Task: estimate the r²SCAN+rVV10 with HSE06 band edges result for CaF2(110) (Fm-3m) on SrMg2Sb2(10-11) (P-3m1).
Answer: valence band step from SrMg2Sb2 to CaF2 -6.71 eV and conduction band step from SrMg2Sb2 to CaF2 1.49 eV

Q: What does r²SCAN+rVV10 shifted to the HSE06 gap give for Sr4Sb2O [P2_1/m, monoclinic]?
A: The long-wavelength refractive index is 2.80, the optical dielectric constant is 7.83, the refractive index n (λ = 589 nm) is 3.38, the Δn(λ → ∞) is 0.172, the birefringence at 589 nm is 0.213 and the photon energy at which the direct absorption coefficient reaches 1 μm⁻¹ is 1.37 eV.